Within r2SCAN+rVV10, trigonal LiPbBiCl6 (P-31c, #163) is found to have a unit cell volume of 488.3 Å³, a number of atoms in the cell of 18 and a volume per atom of 27.13 Å³.
Within r²SCAN, Mg3S2Te (P63mc) is found to have a unit cell volume (Z = 2) of 310.9 Å³.
Within r²SCAN, trigonal CaZn2Sb2 (P-3m1, #164) is found to have a unit cell volume (Z = 1) of 127.4 Å³.
Within vdW-DF-cx, tetragonal LiCuZr4Sb6 (I-42m, #121) is found to have a unit cell volume of 537.4 Å³ and a number of formula units Z of 2.
Within PET-MAD-S 1.6 (machine-learned potential), Al3InN4 (Pm-3m) is found to have a unit cell volume (8 atoms) of 76.12 Å³.
Within r2SCAN+U, lammerite-beta (Cu3(AsO4)2) (P21/c, #14) is found to have a unit cell volume (52 atoms) of 619.8 Å³.
Within r²SCAN, ThCr2Si2-type GdIr2Si2 is found to have a unit cell volume (10 atoms) of 165.5 Å³.
MgCo6As3P (P-6m2) was studied in GGA-PBE, where its unit cell volume equals 137.8 Å³ and its number of formula units Z equals 1.
PtTl2 (I4/mcm) was studied in GGA-PBE, where its unit cell volume equals 280.8 Å³ and its number of formula units Z equals 4.
WC-type MoP was studied in GGA-PBEsol, where its unit cell volume (Z = 1) equals 28.26 Å³.
Within r2SCAN+rVV10, BaZnAs (C2/m) is found to have a unit cell volume (12 atoms) of 346.8 Å³.
rhombohedral Sr4SnO6 (R-3c, #167) was studied in GGA-PBEsol, where its unit cell volume (hexagonal axes) equals 1009 Å³ and its number of atoms in the cell equals 66.
rhombohedral LaTaC2 (R-3m, #166) was studied in PET-OMat-S (machine-learned potential), where its unit cell volume (hexagonal axes, 12 atoms) equals 175.7 Å³.
trigonal Co2PdNi3 (P3m1, #156) was studied in EAM (force field), where its unit cell volume (Z = 1) equals 70.73 Å³.
trigonal InAl2As2Sb (P3m1, #156) was studied in PET-OMat-S (machine-learned potential), where its unit cell volume (6 atoms) equals 165.8 Å³ and its volume per atom equals 27.64 Å³.
B4 ZnO was studied in MACE-MPA-0 (machine-learned potential), where its unit cell volume (Z = 2) equals 49.66 Å³.
monoclinic Hf2Ta2O9 (P2/m, #10) was studied in r²SCAN, where its unit cell volume equals 181.2 Å³ and its number of atoms in the cell equals 13.
Within PET-OMAD-S+D3(BJ) (machine-learned potential), orthorhombic RbLi2Br3 (Immm, #71) is found to have a unit cell volume (Z = 2) of 301.3 Å³.
Within rev-vdW-DF2, GeS (P3m1) is found to have a unit cell volume of 46.76 Å³, a number of formula units Z of 1 and a volume per atom of 23.38 Å³.
Within r²SCAN, tetragonal Zr2FePt9 (P4/mmm, #123) is found to have a unit cell volume (Z = 1) of 188.9 Å³.
trigonal Na2NiN (P-3m1, #164) was studied in r²SCAN, where its unit cell volume equals 61.52 Å³ and its number of formula units Z equals 1.
tetragonal Rb2CsNbO4 (I-42m, #121) was studied in PET-OMat-S+D3(BJ) (machine-learned potential) (remark: doubtful: it relaxed to a cell whose proportions differ from the given one's by over 8%), where its unit cell volume equals 399.0 Å³ and its number of atoms in the cell equals 16.
Within PBE+U, Mg2NiOF4 (Cmc21) is found to have a unit cell volume (32 atoms) of 393.3 Å³.
Within BEEF-vdW, tetragonal Nb8Rh (I4/mmm, #139) is found to have a unit cell volume (18 atoms) of 318.1 Å³.
Zr3WC4 (Cmmm) was studied in r²SCAN, where its unit cell volume equals 195.2 Å³ and its number of atoms in the cell equals 16.
wolframite-type GaTaO4 was studied in r²SCAN, where its unit cell volume equals 127.2 Å³ and its number of atoms in the cell equals 12.
Within r2SCAN+rVV10, monoclinic K3TlCl6 (P21/c, #14) is found to have a unit cell volume of 589.0 Å³ and a number of atoms in the cell of 20.
L12 Pt3Sn was studied in GGA-PBE, where its unit cell volume equals 66.95 Å³ and its number of atoms in the cell equals 4.
monoclinic RuAu2O2F4 (C2/m, #12) was studied in LDA+U, where its unit cell volume equals 262.4 Å³ and its number of atoms in the cell equals 18.
Within r²SCAN, trigonal Mg2SiO4 (P-3m1, #164) is found to have a unit cell volume (14 atoms) of 145.9 Å³.
triclinic Ag8Te5Se3 (P1, #1) was studied in GGA-PBE, where its unit cell volume equals 421.9 Å³, its number of formula units Z equals 1 and its volume per atom equals 26.37 Å³.
rhombohedral K3Y3TcO8 (R-3m, #166) was studied in r²SCAN, where its unit cell volume (hexagonal axes) equals 730.4 Å³ and its number of atoms in the cell equals 45.